First-principles data

GGA-PBEsol run on SrZnInCd2 (space group No. 5) finished: V/N = 24.3 Å³/atom
HSE run on BaSr3Hf2O7S (space group No. 65) finished: calculated energy band gap = 4.39 eV